DFT results

| Crystal | Space group | Method | Remark | Result |
|---|---|---|---|---|
| CdZnW$_2$O$_8$ | P2 | PET-OMat-S (machine-learned potential) | - | unit-cell volume 149.2 Å³; number of atoms in the cell 12; volume per atom 12.43 Å³ |
| Ir$_4$AlIn$_2$Sn$_3$ | P2/m | DFT-r2SCAN | - | unit-cell volume 187.3 Å³; number of atoms in the cell 10 |
| Ir$_3$Ag$_3$Sb$_2$ | P4mm | MACE-MPA-0 (machine-learned potential) | - | unit-cell volume 141.9 Å³; number of formula units Z 1 |
| AlGa$_2$P$_2$Sb | Imm2 | DFT-HSE06 | - | unit-cell volume 277.0 Å³; number of formula units Z 2 |
| BiWSbO$_6$ | C2 | DFT-r2SCAN | - | unit-cell volume 508.7 Å³; number of formula units Z 4 |
| hexagonal lanthanum oxide | P$\bar{3}$m1 | DFT-r2SCAN | - | unit-cell volume 82.15 Å³; number of formula units Z 1 |
| tungsten | Fm$\bar{3}$m | DFT-PBE | - | unit-cell volume (4 atoms) 65.83 Å³; volume per atom 16.46 Å³ |
| Ni5AlSeS | Cmcm | r2SCAN+rVV10 | - | unit-cell volume (Z = 4) 444.0 Å³ |
| Pt8Zn2Si | C2/m | DFT-r2SCAN | - | unit-cell volume (22 atoms) 334.6 Å³ |
| Ga$_4$AlBN$_6$ | P3m1 | DFT-r2SCAN | - | unit-cell volume 124.4 Å³; number of formula units Z 1 |
| Ni$_3$Co$_7$ | C2/m | EAM (force field) | - | unit-cell volume (Z = 2) 221.6 Å³ |
| Mn$_2$ZnAs$_2$ | P$\bar{3}$m1 | DFT (LDA) | it relaxed far from the starting structure | unit-cell volume (Z = 1) 74.65 Å³ |
| Ta$_2$Ru$_3$CrN$_6$ | C2/m | DFT-PBEsol | - | unit-cell volume (24 atoms) 233.3 Å³ |
| CsNaAu$_2$F$_8$ | Imm2 | DFT-PBEsol | - | unit-cell volume 416.2 Å³; number of atoms in the cell 24; volume per atom 17.34 Å³ |
| Ru$_3$Ir$_2$Ni | P3m1 | SevenNet-l3i5 (machine-learned potential) | - | unit-cell volume 84.00 Å³; number of formula units Z 1 |
| Hf$_5$VRu$_4$ | P4/mmm | DFT-r2SCAN | - | unit-cell volume (Z = 1) 172.1 Å³; volume per atom 17.21 Å³ |